DFT results

FeNi₅Au₂N₂ (space group No. 139) by r2SCAN → net spin moment 0.4 Bohr magnetons per atom
MnIn₂O₅ (space group No. 62) by r2SCAN+U shifted to the HSE06 gap → calculated absorption onset energy minus bandgap 0.06 eV, E_onset (direct absorption, α = 10/μm) 2.85 eV, 589 nm absorption coefficient due to k-conserving transitions 0.00 per μm, limiting efficiency of a 0.5-micrometre-thick solar cell based on the direct absorption spectrum 9.0 %
Cs₂Au₃Sn₂ (space group No. 14) by r2SCAN → density ρ 7.28 g/cc, formation energy with respect to competing phases 28 meV per atom, E_coh per atom 2.96 eV atom⁻¹, electronic density of states at the Fermi level N(E_F) 0.34 per eV per atom
Ca₃ZnGe₂ (space group No. 62) by r2SCAN → cell volume per atom 25 Å^3/atom
TaN (space group No. 109), hole transport by r2SCAN + spin-orbit coupling (remark: The undoped crystal's own electrons and holes change the coefficient by 10 μV/K or more up to 10¹⁸ per cm³ at 600 K and up to 10¹⁹ at 900 K, and the second set's often at heavier doping and lower temperature too. Those values hang on the gap, and on giving electrons and holes the same relaxation time. r2SCAN usually makes a gap too narrow. HSE06 gives these bands a gap of 0.75 eV) → Seebeck coefficient (1e+18 cm⁻³ doping, 600 K) 399 uV/K, Seebeck coefficient (1e+19 cm⁻³ doping, 600 K) 238 uV/K, Seebeck coefficient (1e+20 cm⁻³ doping, 600 K) 103 uV/K
GaSeI(100) (space group No. 88) by r2SCAN → surface ionization potential (IP) 6.6 eV
Si₃H₄ (space group No. 122) by r2SCAN → density ρ 1.35 g/cc, formation energy with respect to competing phases 58 meV per atom, E_coh per atom 3.28 eV atom⁻¹
Os₂Ge₃ (space group No. 60) by r2SCAN → energy above the hull (EAH) 0.0 meV per atom, E_coh per atom 5.63 eV atom⁻¹, density ρ 12.9 g/cc, ΔH_f (incl. SOC) -0.028 eV atom⁻¹; vs experiment: density = 12.82 g/cm³ (orthorhombic Ru2Ge3 type, X-ray density)
LuIrGe (space group No. 62) by r2SCAN → unscreened intraband plasma energy 2.48 eV, lowest principal unscreened plasma frequency 1.98 eV, lowest volume plasmon energy E_p 18.16 eV, solar absorptance of an opaque sample 53 %, visible light transmission (VLT) through a 10 nm film 30 %, width of the hyperbolic region 0.00 eV
Bi₂Te₂BrCl (space group No. 156) by r2SCAN+rVV10 → valence-band separation E_v1 − E_v2 0.44 eV
CaMgBi (space group No. 139) by r2SCAN+rVV10, with independent particles → film extinction coefficient at 193 nm 1.94, film n at 193 nm 0.86, film thickness required to reach an optical density of 3 at 193 nm 59 nm
InAl3Sb4 (space group P-43m), Al vacancy by r2SCAN+rVV10 with HSE06 band edges (remark: further charges may be stable) → zero-phonon line for electron capture in charge state -1 0.81 eV, relaxation energy for electron capture in charge state -1 0.13 eV, mean energy of the phonons coupled to electron capture by a center of charge -1 20 meV, lower bound on the HR factor for electron capture at charge -1 6.4, classical CC-diagram barrier to nonradiative electron trapping by a defect of charge -1 0.94 eV, emission peak energy for radiative electron capture in charge state -1 0.69 eV